Calculated properties

We ran DFT-r2SCAN on La2YRu3Si6 in C2/m and found that its N(E) within ~0.4 eV of EF is 0.567 states/eV per atom and its largest normal-mode wavenumber at the simulation cell's Brillouin-zone center is 368.8 cm-1.